Simulation summary

Cs2PbF8 [C2/m] | DFT (r2SCAN) | energy above hull: 60 meV/atom | cohesive energy: 3.14 eV/atom | density: 3.31 g/cm³ | formation energy with spin-orbit coupling: -2.095 eV/atom
InGaSe3 [C2/m] | r2SCAN+rVV10 | energy above hull: 81 meV/atom | cohesive energy: 3.37 eV/atom | density: 5.30 g/cm³
Pr2Cu2O5 [Pbam] | DFT (r2SCAN) (remark: 4f levels left out) | energy above hull: 15 meV/atom | density: 7.41 g/cm³ | net moment without 4f moments: 0.00 μB per formula unit
Li6NBr3 [Fm-3m] | DFT (r2SCAN) | energy above hull: 60 meV/atom | cohesive energy: 3.01 eV/atom | density: 2.73 g/cm³
SrCuPuO5 [C2/c] | r2SCAN+U | energy above hull: 170 meV/atom | density: 6.59 g/cm³
Zn4OS3 [P-43m] | DFT (r2SCAN) | energy above hull: 79 meV/atom | cohesive energy: 3.27 eV/atom | density: 4.47 g/cm³
MgO [Fm-3m] | DFT (r2SCAN) | energy above hull: 0.0 meV/atom | cohesive energy: 5.25 eV/atom | density: 3.60 g/cm³; vs observed: cohesive energy = 998.57 kJ/mol (standard enthalpy of atomisation at 298 K), density = 3.6 g/cm³ (periclase, cubic)
SrCr2PaO8 [I-4m2] | r2SCAN+U | energy above hull: 154 meV/atom | density: 5.49 g/cm³ | formation energy with spin-orbit coupling: -2.745 eV/atom
Mg3B7O13F boracite | DFT (r2SCAN) | energy above hull: 0.0 meV/atom | cohesive energy: 6.40 eV/atom | density: 2.86 g/cm³
LaNbO3(TeO3) [P-1] | DFT (r2SCAN) | energy above hull: 0.0 meV/atom | cohesive energy: 5.95 eV/atom | density: 5.78 g/cm³ | formation energy with spin-orbit coupling: -2.646 eV/atom
Mg2In3TiS8 [R-3m] | DFT (r2SCAN) | energy above hull: 33 meV/atom | cohesive energy: 3.95 eV/atom | density: 3.77 g/cm³
LaCu3Se3 [P-31m] | DFT (r2SCAN) | energy above hull: 36 meV/atom | cohesive energy: 4.23 eV/atom | density: 6.34 g/cm³
Na2CaMnBr6 [R3] | r2SCAN+U+rVV10 | energy above hull: 29 meV/atom | density: 3.61 g/cm³
Na5TaS4Br2 [Amm2] | r2SCAN+rVV10 | energy above hull: 46 meV/atom | cohesive energy: 3.89 eV/atom | density: 3.08 g/cm³ | formation energy with spin-orbit coupling: -1.445 eV/atom
C16H24CoN2O14S2 [P-1] | r2SCAN+rVV10 | energy above hull: 266 meV/atom | cohesive energy: 4.57 eV/atom | density: 1.76 g/cm³
trilithium heptaphosphide (Li3P7) [P212121] | DFT (r2SCAN) | energy above hull: 3 meV/atom | cohesive energy: 3.28 eV/atom | density: 2.00 g/cm³